## BiAgBa (P$\bar{6}$m2, #187), neutral interstitial Kr atom, 24-atom cell, from the pure elements
PET-MAD-S 1.6 (machine-learned potential) results
formation energy: 2.34 eV

## Zn$_{2}$Sc (P6$_{3}$/mmc, #194), neutral Sc-on-Zn antisite (12-fold site), 36-atom cell, Zn-rich
DFT-HSE06 results
remark: doubtful: it includes the strain energy of another functional's geometry
formation energy: 2.10 eV

## ZnLiCl$_{3}$, neutral vacant Cl site (2-fold site) in a sheet, 40-atom cell, from the pure elements
DFT-PBEsol results
formation energy: 3.68 eV

## gamma-InSe (R3m, #160), neutral vacant In site, site 3a at 0 0 0.11, In-rich
r²SCAN+rVV10 results
formation energy: 2.47 eV

## PdTiSi (Pnma, #62), neutral vacant Pd site, Pd-rich
DFT-r2SCAN results
formation energy: 2.61 eV

## AlCa$_{2}$GeP (P2$_{1}$/m, #11), neutral vacant Ge site, 30-atom cell, from the pure elements
PET-OMat-S (machine-learned potential) results
formation energy: 1.99 eV

## Sn$_{3}$Ge$_{11}$ (R3m, #160), neutral vacant Ge site (site 7 of 11), 42-atom cell, Ge-rich
rev-vdW-DF2 results
remark: doubtful: it includes the strain energy of another functional's geometry
formation energy: 0.27 eV

## Li2AuGe (F-43m), neutral Au-on-Li antisite (next to 4 Ge and 4 Li), 32-atom cell, from the pure elements
DFT-PBEsol results
formation energy: 0.97 eV

## In$_{4}$Rh$_{2}$Zr$_{5}$ (Pbam, #55), neutral vacant In site, site 4h at 0.2 0.57 0.5, In-rich
DFT-r2SCAN results
remark: ends as Rh on In's site beside a vacancy of Rh
formation energy: 2.37 eV

## NbMg$_{2}$Li$_{3}$O$_{6}$ (Fddd, #70), neutral vacant O site, O-rich
DFT-HSE06 results
formation energy: 6.68 eV

## orthorhombic TaBiO$_{4}$, neutral vacant Bi site, Bi-rich
DFT-r2SCAN results
formation energy: 6.95 eV

## Sb4Se3 (R-3m), neutral Sb vacancy (3-fold site), 28-atom cell, Sb-rich
rev-vdW-DF2 results
formation energy: 1.65 eV

## TaTi$_{7}$N$_{8}$ (Fm$\bar{3}$m, #225), neutral vacant Ta site, Ta-rich
DFT-r2SCAN results
formation energy: 1.18 eV

## TiHfGe$_{2}$O$_{8}$ (P2, #3), neutral interstitial H atom, 24-atom cell, from the pure elements
DFT-HSE06 results
remark: doubtful: it includes the strain energy of another functional's geometry
formation energy: 1.39 eV

## Sn$_{3}$Mg$_{4}$Ca (P4/mmm, #123), neutral Ca-on-Sn antisite (8-fold site), 32-atom cell, from the pure elements
rev-vdW-DF2 results
remark: doubtful: it includes the strain energy of another functional's geometry
formation energy: 3.18 eV

## NiZnAs$_{2}$O$_{7}$ (P2$_{1}$/c, #14), neutral vacant O site, O-rich
r²SCAN+U results
formation energy: 2.34 eV

## Zn$_{2}$SeS (P$\bar{4}$m2, #115), neutral vacant S site, S-rich
DFT-r2SCAN results
formation energy: 4.08 eV

## Sr2AlGeAs (P-1), neutral Al vacancy, 30-atom cell, from the pure elements
PET-MAD-S 1.6 (machine-learned potential) results
formation energy: 1.06 eV

## ZrHf$_{3}$O$_{8}$ (Pm, #6), neutral vacant Zr site, 48-atom cell, from the pure elements
r²SCAN+D3(BJ) results
remark: doubtful: it includes the strain energy of another functional's geometry
formation energy: 16.35 eV

## Al$_{4}$GaPt (Fddd, #70), neutral Al-on-Ga antisite, 24-atom cell, from the pure elements
DFT-PBEsol results
formation energy: 0.65 eV

## Mo$_{6}$NbTi (Amm2, #38), neutral vacant Mo site (site 4 of 4), 32-atom cell, from the pure elements
r²SCAN+SOC results
remark: doubtful: it includes the strain energy of another functional's geometry
formation energy: 3.33 eV

## Pd$_{9}$Zr$_{2}$Mg (P4/mmm, #123), neutral Zr-on-Pd antisite (site 3 of 4), 24-atom cell, from the pure elements
SevenNet-0 (machine-learned potential) results
formation energy: 1.50 eV

## Al$_{2}$Ga$_{3}$In$_{3}$P$_{8}$ (P$\bar{4}$, #81), neutral vacant Al site (site 2 of 2), 32-atom cell, from the pure elements
AM05 results
remark: doubtful: it includes the strain energy of another functional's geometry
formation energy: 4.65 eV

## GaCu$_{3}$Sr$_{4}$ (Pmm2, #25), neutral vacant Sr site (next to 6 Cu, 1 Ga and 6 Sr), 32-atom cell, from the pure elements
DFT-HSE06 results
remark: doubtful: it includes the strain energy of another functional's geometry
formation energy: 1.45 eV